First-principles data

1. MgZn3Se2Te2 (space group P3m1): PBEsol unit cell volume 209.5 Å³, number of atoms in the cell 8
2. SnGe (space group Pmna, #53): PBEsol unit cell volume 227.4 Å³, number of formula units Z 4, volume per atom 28.42 Å³
3. Pt3Pd (space group I4/mmm, #139): HSE06 unit cell volume (8 atoms) 120.2 Å³
4. MnCo4Ni4 (space group I4/mmm, #139): MEAM (force field) unit cell volume 200.6 Å³, number of formula units Z 2, volume per atom 11.15 Å³
5. Na2In2GeS6 (space group Cc): r²SCANh unit cell volume 1128 Å³, number of formula units Z 4
6. A-type Y2O3: MACE-MPA-0 (machine-learned potential) unit cell volume (Z = 1) 69.31 Å³
7. BaPtSb2 (space group P2/m, #10): BEEF-vdW unit cell volume (Z = 1) 122.6 Å³
8. TaNbC2 (space group P-3m1, #164): PBE unit cell volume 47.76 Å³, number of formula units Z 1, volume per atom 11.94 Å³
9. Mg2ZrTiO6 (space group Fm-3m): PBEsol unit cell volume 487.3 Å³, number of formula units Z 4
10. Na3Fe(CO3)(PO4) (space group P21/m): r²SCAN+U unit cell volume 302.6 Å³, number of atoms in the cell 26, volume per atom 11.64 Å³
11. SrGaAlSe4 (space group P4/nbm): r²SCAN+rVV10 unit cell volume 370.7 Å³, number of formula units Z 2, volume per atom 26.48 Å³
12. RbIrF6 (space group R-3m, #166): HSE06 unit cell volume (hexagonal axes) 417.2 Å³, number of atoms in the cell 24
13. NH4MgF3 (space group I4/mcm, #140): r²SCAN unit cell volume 265.7 Å³, number of atoms in the cell 36
14. CsPb2InO6 (space group Immm, #71): r²SCAN+rVV10 unit cell volume 722.4 Å³, number of formula units Z 4
15. VWO5 (space group P4/n, #85): r²SCAN+U+rVV10 unit cell volume (14 atoms) 180.2 Å³
16. K2SeO (space group P63mc): SevenNet-l3i5 (machine-learned potential) (remark: doubtful: it relaxed to a cell whose proportions differ from the given one's by over 8%) unit cell volume (Z = 2) 208.8 Å³
17. Cs2ZnCdAs2 (space group P-4m2): PET-OMat-S (machine-learned potential) unit cell volume 193.5 Å³, number of atoms in the cell 6, volume per atom 32.25 Å³
18. TiRhNi2 (space group I4/mmm, #139): r²SCAN unit cell volume 99.23 Å³, number of formula units Z 2
19. cubic TaC: OFR2 unit cell volume 88.77 Å³, number of atoms in the cell 8
20. gamma-TiAl (space group P4/mmm, #123): vdW-DF-cx unit cell volume 31.81 Å³, number of atoms in the cell 2
21. SrHSBr (space group P63mc): PBEsol unit cell volume 213.8 Å³, number of formula units Z 2, volume per atom 26.72 Å³
22. chalcopyrite ZnSiAs2: HSE06 unit cell volume (16 atoms) 346.6 Å³, volume per atom 21.66 Å³
23. La2Ag2SiGa (space group P3m1): PBEsol unit cell volume (6 atoms) 139.0 Å³
24. Ru3Ni (space group P4/mmm, #123): r²SCAN unit cell volume 51.58 Å³, number of formula units Z 1